{"compound": "W2Sr2BaO9", "space_group": "#160", "method": "r²SCAN", "remark": "doubtful: the cell and its end members may not have kept one structure", "excess enthalpy over a mechanical mixture of R-3m Ba3W2O9 and R-3m Sr3W2O9 [meV per atom]": 3.670}